At the r2SCAN+rVV10 level, a-AlOxNy (N/(N+O) = 0.43) (remark: a learned potential made the glass) shows a phonon heat capacity Cv(100 K) in the harmonic approximation of 0.198 J/(g K), a phonon heat capacity Cv(150 K) in the harmonic approximation of 0.371 J/(g K), a phonon heat capacity Cv(200 K) in the harmonic approximation of 0.530 J/(g K), a phonon heat capacity Cv(250 K) in the harmonic approximation of 0.664 J/(g K), a phonon heat capacity Cv(300 K) in the harmonic approximation of 0.770 J/(g K) and a phonon heat capacity Cv(400 K) in the harmonic approximation of 0.918 J/(g K).
According to r2SCAN, MgZnS2 in Cm has a B/G ratio of 2.60, a longitudinal wave speed cL of 5.83 km/s, a S-wave velocity VS of 2.94 km/s, an average sound velocity of 3.29 km/s, a Debye temperature θD of 355 K and a κL,min of 0.85 W m-1 K-1.
At the r2SCAN+rVV10 level, NpOBr2 in Cm shows an energy above the hull (EAH) of 0.0 meV atom⁻¹, an atomization energy per atom of 5.07 eV per atom, a calculated density of 7.27 g/cm3 and an E_form (SOC) of -2.385 eV per atom.
According to PBEsol, the (110) surface of SnTe3 in P4/mmm (12.6 Å film) has a specific surface energy of 0.2 J/m².
At the r2SCAN level, Co1 Fe1 Si1 in C2/m, #12 shows a computed band gap of 0.0 eV.
According to r2SCAN, I3 O9 Y1 in P2₁/c, #14 has an EFG Vzz (Y) of -5.17 ×10²¹ V/m² and a quadrupole asymmetry parameter for yttrium of 0.99.
According to rev-vdW-DF2, Ag2 S2 Si1 Te2 Zn1 in Fmm2, #42 has an atomic volume of 26 Å3/atom.
At the HSE06+SOC level, Cd1 Ge1 Te4 Tl2 in I-42m, #121 shows a Seebeck coefficient at zero doping and T = 300 K of -138 μV/K, a Seebeck coefficient at zero doping and T = 600 K of -112 μV/K and a Seebeck coefficient at zero doping and T = 900 K of -102 μV/K.
At the r2SCAN+rVV10 shifted to the HSE06 gap level, CH₃Br in Cmc2₁, #36 shows an index of refraction for a-polarized light (589 nm) of 1.60, a refractive index along the b axis at 589 nm of 1.72 and a nc(589 nm) of 1.73.
According to r2SCAN+rVV10, Br1 F6 Li1 in C2/m, #12 has an EFG Vzz (Li) of 0.014 ×10²¹ V/m², a quadrupole asymmetry parameter for lithium of 0.22, an absolute value of eQV_zz/h at the lithium nucleus of 0.013 MHz, a highest nuclear quadrupole resonance frequency of lithium of 0.007 MHz, an EFG Vzz (Br) of 4.67 ×10²¹ V/m² and a quadrupole asymmetry parameter for bromine of 0.39.
At the r2SCAN level, Cd1 O4 Se1 in Pmn2₁, #31 shows a nearest-neighbour bond length d(Se–O) of 1.63 Å and a nearest-neighbour bond length d(Cd–O) of 2.24 Å.
According to r2SCAN, Hf2 Mg3 Ni2 in Cmmm, #65 has a G of 43 GPa and an elastic modulus of 107 GPa.
According to r2SCAN-L, Si (remark: the same as without the splitting, since it has no polar mode) has a frequency of the highest optical mode at Γ with LO–TO splitting of 515 cm^-1. Experiment gives it a zone-centre LO phonon of 15.69 THz (diamond).
At the r2SCAN+rVV10 level, Cl1 F2 Rb1 Tl2 in P2₁/m, #11 shows an electron effective mass along b of 0.56 m_0, an electron effective mass me* at 14° to [10−1] of 0.86 m_0 and an electron effective mass me* at 12° to [101] of 1.7 m_0.
At the r2SCAN level, Al1 La3 Si2 in Pnma, #62 shows a d ln M/d ln V of 2.63 and an inverse volume compressibility of 50.3 GPa.
At the r2SCAN level, Cs2LiLa(BO3)2 in Pbcm shows an absolute value of eQV_zz/h at the lithium nucleus of 0.110 MHz, a highest nuclear quadrupole resonance frequency of lithium of 0.056 MHz, an EFG Vzz (La) of -17.2 ×10²¹ V/m², a quadrupole asymmetry parameter for lanthanum of 0.31, an absolute value of eQV_zz/h at the lanthanum nucleus of 85.8 MHz and a highest nuclear quadrupole resonance frequency of lanthanum of 18.2 MHz.